Compound, Space group, Theory, Remark, Result
tetragonal Al4 As1 N2 P1, "I-42m, #121", HSE06, -, conventional cell volume (16 atoms) 242.7 Å³
monoclinic N6 Sm2 Sr3 U1, "C2/m, #12", r2SCAN, -, volume of the unit cell 402.5 Å³; number of atoms in the cell 24
monoclinic Al1 B2 N6 Sc3, "Cm, #8", MACE-MPA-0 (machine-learned potential), -, volume of the unit cell 287.3 Å³; number of formula units Z 2; volume per atom 11.97 Å³
tetragonal PbTiO3, "P4mm, #99", PBE, doubtful: it relaxed to a cell whose proportions differ from the given one's by over 8%, volume of the conventional unit cell 70.37 Å³; number of atoms in the cell 5; volume per atom 14.07 Å³
SnGe5Se5Te, P2/m, r2SCAN, -, unit cell volume 285.2 Å³; number of atoms in the cell 12; volume per atom 23.76 Å³
orthorhombic Al3 As5 B2, "Imm2, #44", r2SCAN, -, unit cell volume 379.0 Å³; number of formula units Z 2
AlInGaBAs4, Pm, LDA, -, unit cell volume 166.4 Å³; number of atoms in the cell 8
In2AlGaP3As, Amm2, LDA, -, cell volume V 365.6 Å³; number of formula units Z 2